{"compound": "In2GeS5", "space_group": "P1", "method": "PET-OMat-S (machine-learned potential)", "unit cell volume (8 atoms) [Å³]": 237.0}
{"compound": "TiRu3", "space_group": "No. 221", "method": "MS-PBEl", "unit cell volume [Å³]": 56.03, "number of formula units Z": 1}
{"compound": "Zr2N", "space_group": "No. 141", "method": "MS-PBEl", "cell volume V (12 atoms) [Å³]": 197.2}
{"compound": "Ge7C", "space_group": "No. 215", "method": "PET-OMat-S (machine-learned potential)", "unit cell volume (Z = 1) [Å³]": 164.0}
{"compound": "Sr3SnSe4", "space_group": "No. 221", "method": "PET-OMAD-S (machine-learned potential)", "conventional cell volume (8 atoms) [Å³]": 231.5, "volume per atom [Å³]": 28.93}
{"compound": "Ga2HfF6", "space_group": "No. 136", "method": "DFT-r2SCAN", "volume of the unit cell [Å³]": 342.7, "number of formula units Z": 2}
{"compound": "Cd2Zn5Se7", "space_group": "No. 160", "method": "DFT-r2SCAN", "cell volume (hexagonal axes) [Å³]": 1025, "number of atoms in the cell": 42}
{"compound": "Ba2S3", "space_group": "I41md", "method": "r²SCAN+rVV10", "volume of the conventional unit cell (20 atoms) [Å³]": 569.4}
{"compound": "IrNi2", "space_group": "No. 139", "method": "PET-OMAD-S (machine-learned potential)", "volume of the unit cell [Å³]": 70.18, "number of formula units Z": 2}
{"compound": "CaPbH4", "space_group": "No. 187", "method": "PBE+D3(BJ)", "unit-cell volume (6 atoms) [Å³]": 68.36}
{"compound": "BaSiO3", "space_group": "No. 166", "method": "SevenNet-0 (machine-learned potential)", "conventional cell volume (hexagonal axes) [Å³]": 551.7, "number of atoms in the cell": 45, "volume per atom [Å³]": 12.26}
{"compound": "Mg3CdO4", "space_group": "No. 156", "method": "DFT-r2SCAN", "unit-cell volume [Å³]": 103.1, "number of formula units Z": 1}
{"compound": "Ru2Rh2Cu2AlGa", "space_group": "No. 99", "method": "DFT-PBEsol", "cell volume [Å³]": 103.1, "number of formula units Z": 1}
{"compound": "VOs2Be", "space_group": "No. 225", "method": "DFT-r2SCAN", "volume of the unit cell [Å³]": 198.4, "number of atoms in the cell": 16}
{"compound": "ZnMnS2", "space_group": "P3m1", "method": "HSE06+D3", "unit cell volume [Å³]": 80.96, "number of atoms in the cell": 4, "volume per atom [Å³]": 20.24}
{"compound": "Nb3Se2S4", "space_group": "No. 1", "method": "rev-vdW-DF2", "unit cell volume [Å³]": 184.6, "number of formula units Z": 1}
{"compound": "AgCd5", "space_group": "No. 140", "method": "DFT-r2SCAN", "unit cell volume [Å³]": 527.9, "number of formula units Z": 4}
{"compound": "LaPt4Pd", "space_group": "No. 216", "method": "DFT-r2SCAN", "conventional cell volume (24 atoms) [Å³]": 437.7}
{"compound": "CuCo2Ge2", "space_group": "No. 51", "method": "DFT-r2SCAN", "cell volume [Å³]": 125.8, "number of atoms in the cell": 10}
{"compound": "In2TeS", "space_group": "No. 31", "method": "DFT-PBE", "cell volume [Å³]": 248.7, "number of formula units Z": 2}
{"compound": "K8Ba8Nb8TeS31", "space_group": "No. 1", "method": "HSEsol", "unit cell volume (56 atoms) [Å³]": 1615}
{"compound": "Pb3O4", "space_group": "Pbam", "method": "DFT-r2SCAN", "cell volume [Å³]": 238.6, "number of formula units Z": 2}
{"compound": "SnSb7", "space_group": "No. 148", "method": "PET-MAD-S 1.6 (machine-learned potential)", "unit cell volume (hexagonal axes, Z = 3) [Å³]": 728.1}
{"compound": "CdGaAlTe4", "space_group": "No. 5", "method": "SevenNet-0 (machine-learned potential)", "unit cell volume [Å³]": 469.3, "number of formula units Z": 2}